DFT results

When NaZnPO4 [P2_1/c, no. 14] is calculated with r2SCAN, the stiffness matrix element C46 is -0.3 GPa.
When La3Y2 [R-3m, no. 166] is calculated with r2SCAN, the ε_1 at 633 nm is -8.3 and the imaginary part of the dielectric function at 633 nm is 25.
When InGa2As3 [C222] (on the lattice of InGa2P3) is calculated with r2SCAN, the avg. NN distance r_NN is 2.401 angstrom and the mean As-site bond distance (CN = 4) is 2.429 angstrom.
When CaPtPb2O6 [Cmmm, no. 65] is calculated with optB88-vdW (remark: doubtful), the DOS near E_F (about ±0.2 eV) is 0.393 states/eV per atom.
We ran r2SCAN+rVV10 on FeScGeSe5 [Cmce, no. 64] and found that its volume is 26.1 A^3/atom.
We ran r2SCAN on Hf2RuPdSb2 [I-42d] and found that its volume is 20.8 A^3/atom.
When Rb4TlNp3Se8 [R-3m] is calculated with r2SCAN+rVV10, the mean Bader charge on rubidium atoms is 0.79 e, the mean Bader charge on thallium atoms is 0.58 e, the mean Bader charge on neptunium atoms is 1.85 e and the mean Bader charge on selenium atoms is -1.16 e.
When CaPd6Sn6 [Immm, no. 71] is calculated with r2SCAN, the ω_p is 3.42 eV, the √⟨v_F²⟩ is 4.49 ×10⁵ m/s, the product of resistivity and mean free path is 21.3 ×10⁻¹⁶ Ω m², the smallest principal plasma frequency is 2.48 eV, the maximum plasma frequency is 4.70 eV and the best-axis ρλ is 12.1 ×10⁻¹⁶ Ω m².
When a CdAsP(121) slab [I2_12_12_1, no. 24] is calculated with r2SCAN, the surface energy is 0.59 J/m^2.
When AgZn3InS5 [P1, no. 1] is calculated with PBEsol, the min. optical phonon freq. at Γ (imag. as negative) is 46.14 1/cm.
We ran r2SCAN+rVV10 shifted to the HSE06 gap on CsNaSn2Br6 [R3, no. 146] and found that its index of refraction at 589 nm for light polarized perpendicular to the c-axis is 2.30 and its index of refraction for c-polarized light (589 nm) is 2.34.
When La8PSe4S3 [R-3m, no. 166] is calculated with r2SCAN+rVV10, the stiffness matrix element C11 is 132 GPa, the stiffness matrix element C12 is 42.8 GPa, the stiffness matrix element C13 is 61.8 GPa, the stiffness matrix element C33 is 113 GPa, the stiffness matrix element C44 is 64.1 GPa and the stiffness matrix element C14 is -28.2 GPa.
When interstitial Ga in Hf2TaC3 [Pnma] is calculated with r2SCAN (remark: with one C atom pushed out of its site), the partial atomic volume of a single added Ga atom is 21.8 Å3.
When a substitutional Cl impurity at the O site in Cu2WO4 [P-1, no. 2] (atomic position 2i: 0.49, 0.45, 0.66) is calculated with r2SCAN with HSE06 band edges, the (+/0) thermodynamic transition level above the valence band edge is 1.26 eV, the (+/0) thermodynamic transition level below the conduction band edge is 1.08 eV, the (0/-) thermodynamic transition level above the valence band edge is 1.88 eV and the (0/-) thermodynamic transition level below the conduction band edge is 0.46 eV.
We ran r2SCAN on La3Pd4Ge4 [Immm, no. 71] and found that its average Bader volume per La atom is 22.2 Å3, its average Bader volume per Pd atom is 21.6 Å3 and its average Bader volume per Ge atom is 20.6 Å3.
We ran r2SCAN+D3(BJ) on As4Se2S3 [C2/c, no. 15] and found that its calculated energy gap is 0.90 eV.